First-principles data

Crystal; Symmetry; Theory; Remark; Result
C4 Mo1 Ti2 W1; P2/m, No. 10; HSE06 hybrid DFT; -; computed electronic band gap 0.0 eV
Bi1 Ca2 O6 Zr1; R3, No. 146; r2SCAN meta-GGA; may be too low, without LO-TO splitting; maximum phonon wavenumber 664 cm⁻¹